First-principles data

compound; symmetry; method; E above hull [meV atom⁻¹]; cohesive energy [eV/atom]; N(EF) [per eV per atom]; band value of the electronic specific heat coefficient [mJ/(mol K²)]; theoretical density [g cm⁻³]
orthorhombic Sc3Ni2Si2; Pbcm, orthorhombic; DFT-r2SCAN; 15; 5.19; 0.78; 12.88; 4.54